Computed values

Hg2Zn3Se5 (#44)
functional: Stillinger-Weber (force field)
unit cell volume: 495.7 Å³
number of formula units Z: 2
volume per atom: 24.79 Å³

zinc-blende indium antimonide
functional: optB88-vdW
conventional cell volume (8 atoms): 289.0 Å³
volume per atom: 36.13 Å³

SrZr3N4 (P63/mmc)
functional: DFT (r2SCAN)
volume of the conventional unit cell: 210.9 Å³
number of formula units Z: 2

La2Be2GeSi (#44)
functional: DFT (r2SCAN)
conventional cell volume (12 atoms): 247.7 Å³

Li2TaNbO6 (#146)
functional: PET-OMAD-S (machine-learned potential)
cell volume V (hexagonal axes): 332.0 Å³
number of formula units Z: 3

Cs2CuCl3Br (I4mm)
functional: DFT (LDA)
volume of the unit cell: 392.8 Å³
number of formula units Z: 2
volume per atom: 28.06 Å³

SrCaAl (#63)
functional: DFT (r2SCAN)
volume of the conventional unit cell: 457.9 Å³
number of atoms in the cell: 12

Rh2FeSn (#139)
functional: BLYP
unit cell volume: 128.4 Å³
number of atoms in the cell: 8

MgZr2Rh2 (P4/mbm)
functional: DFT (r2SCAN)
cell volume V (10 atoms): 187.1 Å³

Mg4Sc4CoNi (#65)
functional: SevenNet-l3i5 (machine-learned potential)
cell volume: 401.5 Å³
number of atoms in the cell: 20

wurtzite lithium bromide
functional: DFT (PBEsol)
unit cell volume (4 atoms): 98.01 Å³

Ta2O5 (Cm)
functional: SevenNet-0+D3(BJ) (machine-learned potential)
volume of the conventional unit cell (42 atoms): 545.7 Å³

SrSnSe2 (#8)
functional: WC
cell volume (Z = 2): 227.0 Å³
volume per atom: 28.37 Å³

PdAg (#187)
functional: r2SCAN-L
volume of the conventional unit cell (Z = 1): 32.73 Å³

Li5Ni (#189)
functional: DFT (PBEsol)
volume of the conventional unit cell: 90.49 Å³
number of atoms in the cell: 6

Ce2NpO6 (P-3m1)
functional: DFT (r2SCAN)
cell volume V (Z = 1): 120.2 Å³

BaCuCrS3 (#63)
functional: DFT (r2SCAN)
cell volume V: 481.2 Å³
number of atoms in the cell: 24

Tl2WO4 (P-3m1)
functional: r2SCAN+rVV10
conventional cell volume: 268.9 Å³
number of atoms in the cell: 14

Ta2WFeB3 (Cmcm)
functional: DFT (PBE)
conventional cell volume: 305.8 Å³
number of atoms in the cell: 28

Ge3Sb2Se2Te4 (#160)
functional: r2SCAN+rVV10
unit cell volume (hexagonal axes): 920.7 Å³
number of formula units Z: 3

NbTaCSi (R3m)
functional: LAK
unit cell volume (hexagonal axes): 173.9 Å³
number of formula units Z: 3

ordered Sr0.5Ca0.5N2 (#5)
functional: HISS+SOC
volume of the conventional unit cell (12 atoms): 175.4 Å³
volume per atom: 14.62 Å³

Zr6C5O (#12)
functional: MACE-MPA-0 (machine-learned potential)
cell volume: 313.8 Å³
number of atoms in the cell: 24

tetragonal lanthanum vanadate
functional: DFT (r2SCAN)
unit cell volume (Z = 4): 364.7 Å³